When platinum monogermanide [Imm2, no. 44] (cell parameters taken from SnGe) is calculated with r²SCAN+SOC, the near-Fermi-level density of states (DOS, window half-width ≈ 0.4 eV) is 0.521 states/eV per atom. When Tl2YBiS4 [P-1] is calculated with DFT (PBEsol), the near-Fermi-level density of states (DOS, window half-width ≈ 0.4 eV) is 0.297 states/eV per atom and the relative energy taking the P2/m atomic ordering with 46% unlike-species pairs as zero is 158.9 meV/atom.